Computed values

PdRuSi₂ in P2₁/m, monoclinic was studied in PET-OMat-S (machine-learned potential), where its volume of the conventional unit cell (8 atoms) equals 114.2 Å³.
Within r2SCAN+rVV10, Au₂InBSe₄ in I222, orthorhombic is found to have a unit cell volume of 369.1 Å³ and a number of formula units Z of 2.
Within r²SCAN, Ba₂MgAu₃Sn₄ in P4̄m2, tetragonal is found to have a volume of the unit cell (10 atoms) of 267.3 Å³.
ordered CaZn₀.₂₅Cd₀.₇₅Si in Imm2, orthorhombic was studied in GGA-PBEsol, where its volume of the unit cell (24 atoms) equals 528.1 Å³.
LuScTaNbO₈ in P2, monoclinic was studied in r²SCAN, where its cell volume equals 145.1 Å³ and its number of atoms in the cell equals 12.
Within HSE06+D3, K₄H₃Cl in Pm3̄m, cubic is found to have a volume of the unit cell (Z = 1) of 198.3 Å³.
PtAuAl₂ in Fm3̄m, cubic was studied in GGA-PBEsol, where its volume of the conventional unit cell equals 240.5 Å³ and its number of formula units Z equals 4.
CaAu2As2 in I4/mmm was studied in GGA-PBEsol, where its unit cell volume (10 atoms) equals 206.2 Å³ and its volume per atom equals 20.62 Å³.